Calculated properties

* Nb3Mo2Rh in P4/mmm: r2SCAN meta-GGA ρ × λ (worst axis) 18.5 ×10⁻¹⁶ Ω m²
* Sr6RhAu2 in P21/c: r2SCAN meta-GGA ρ × λ (worst axis) 69.5 ×10⁻¹⁶ Ω m²
* LaIrAl in Pnma: r2SCAN meta-GGA ρ × λ (worst axis) 31.8 ×10⁻¹⁶ Ω m²
* Zr4SiSb7 in Pm: r2SCAN meta-GGA ρ × λ (worst axis) 178 ×10⁻¹⁶ Ω m²
* Ni5RhGe2 in Pbam: r2SCAN meta-GGA ρ × λ (worst axis) 23.9 ×10⁻¹⁶ Ω m², degree of spin polarization of the current -2 %
* Ba2InAl7 in P-4m2: r2SCAN meta-GGA ρ × λ (worst axis) 90.0 ×10⁻¹⁶ Ω m²
* Sc4GeAsSe2 in P2/m: r2SCAN meta-GGA ρ × λ (worst axis) 24.7 ×10⁻¹⁶ Ω m²
* Y2Rh4Zn2B in I4/mmm: r2SCAN meta-GGA ρ × λ (worst axis) 15.2 ×10⁻¹⁶ Ω m²
* Sr2RhCu6Zn in C2/m: r2SCAN meta-GGA ρ × λ (worst axis) 38.2 ×10⁻¹⁶ Ω m²
* Nb3C2 in P-3m1: r2SCAN meta-GGA ρ × λ (worst axis) 81.4 ×10⁻¹⁶ Ω m²
* Cs3ThPu2Se6 in C2/m: r2SCAN+rVV10 ρ × λ (worst axis) 490 ×10⁻¹⁶ Ω m², degree of spin polarization of the current 100 %
* Cu8Au4Ga in Pmm2: r2SCAN meta-GGA ρ × λ (worst axis) 17.0 ×10⁻¹⁶ Ω m²
* AgInGa4 in C2/m: r2SCAN meta-GGA ρ × λ (worst axis) 16.6 ×10⁻¹⁶ Ω m²
* ScTiO in P4/nmm: r2SCAN meta-GGA ρ × λ (worst axis) 33.0 ×10⁻¹⁶ Ω m²
* InSn4Se5 in Immm: r2SCAN+rVV10 ρ × λ (worst axis) 59.0 ×10⁻¹⁶ Ω m²
* Ag8OF6 in R-3: r2SCAN meta-GGA ρ × λ (worst axis) 381 ×10⁻¹⁶ Ω m²
* Sc2ZnGa3 in Fmmm: r2SCAN meta-GGA ρ × λ (worst axis) 15.5 ×10⁻¹⁶ Ω m²
* NbW2Mo8 in C2/m: r2SCAN meta-GGA ρ × λ (worst axis) 9.19 ×10⁻¹⁶ Ω m²
* Ti6NiAl2 in P-62m: r2SCAN meta-GGA ρ × λ (worst axis) 44.6 ×10⁻¹⁶ Ω m²
* Yb5Si3O12S in P6_3/m: r2SCAN meta-GGA ρ × λ (worst axis) 328 ×10⁻¹⁶ Ω m², degree of spin polarization of the current 86 %
* Mn5Al in Cmmm: r2SCAN meta-GGA ρ × λ (worst axis) 14.8 ×10⁻¹⁶ Ω m², degree of spin polarization of the current 4 %
* base-centered orthorhombic (BCO) TiNi: r2SCAN meta-GGA ρ × λ (worst axis) 28.9 ×10⁻¹⁶ Ω m²
* ZrTaP in Pnma: r2SCAN meta-GGA ρ × λ (worst axis) 23.2 ×10⁻¹⁶ Ω m²
* MnPaO5 in C2/c: r2SCAN meta-GGA ρ × λ (worst axis) 72.4 ×10⁻¹⁶ Ω m², degree of spin polarization of the current 100 %